Calculated properties

1. Al1 Ti1 Y2 in No. 1: r2SCAN meta-GGA cell volume (Z = 34) 3313 Å³
2. ScIn2BN4 in C2/m: MACE-MPA-0 (machine-learned potential) unit cell volume (Z = 2) 179.7 Å³, volume per atom 11.23 Å³